Computed values

| formula | space group | method | distance to the convex hull [meV atom⁻¹] | cohesive energy (E_coh) [eV per atom] | mass density [g/cm3] | SOC-corrected formation energy [eV per atom] |
|---|---|---|---|---|---|---|
| ordered LaI2.5Cl0.5 | Pm, monoclinic | r2SCAN+rVV10 | 33 | 4.05 | 5.22 | -1.911 |
| HfPdSr2O6 | P2_1/c, monoclinic | r2SCAN | 0.0 | 5.76 | 7.20 | -2.648 |